First-principles data

DFT (PBEsol) gives ZrPbO3 (R-3c) a volume of the conventional unit cell (hexagonal axes, Z = 6) of 416.4 Å³.
DFT (PBE) predicts that B1 LiCl has a volume of the conventional unit cell of 136.2 Å³ and a number of atoms in the cell of 8.
DFT (LDA) predicts that Cu3Au-type SnPt3 has a unit cell volume of 62.84 Å³ and a number of atoms in the cell of 4.
DFT (PBEsol) gives La2YSbP (Pmc21) a unit cell volume (Z = 2) of 273.8 Å³ and a volume per atom of 27.38 Å³.
hybrid DFT (HSE06) gives Li3Al2As3O12 (Ia-3d) a cell volume V of 1618 Å³ and a number of formula units Z of 8.
AM05 gives CsLi2Sb (R-3m) a volume of the unit cell (hexagonal axes, Z = 3) of 387.0 Å³ and a volume per atom of 32.25 Å³.
DFT (r2SCAN) predicts that MgBaH3Cl (Pnma) has a volume of the unit cell (24 atoms) of 404.6 Å³.
DFT (PBEsol) gives InY5N6 (P2/m) a conventional cell volume (12 atoms) of 168.5 Å³ and a volume per atom of 14.04 Å³.